First-principles data

r2SCAN + spin-orbit coupling run on Te3Se4 [C2/m, No. 12] (remark: The undoped crystal's own electrons and holes change the coefficient by 10 μV/K or more up to 10²¹ per cm³ at 300 K, up to 10²¹ at 600 K and up to 10²¹ at 900 K, and the second set's often at heavier doping and lower temperature too. Those values, of which some even have their sign reversed, hang on the overlap, and on giving electrons and holes the same relaxation time. r2SCAN can close a real gap. HSE06 gives these bands no gap) finished: intrinsic Seebeck coefficient at room temperature with DOS scattering = -7 μV/K, intrinsic Seebeck coefficient at 600 K with DOS scattering = -4 μV/K, intrinsic Seebeck coefficient at 900 K with DOS scattering = -4 μV/K